Computed values

Crystal  Space group  Method  Result
Ba₃Y₂O₆  I4/mmm  r2SCAN meta-GGA  bulk modulus 91 GPa
TmPtIn  P6̄2m  r2SCAN meta-GGA  density of states at the Fermi level with spin-orbit coupling 0.67 per eV per atom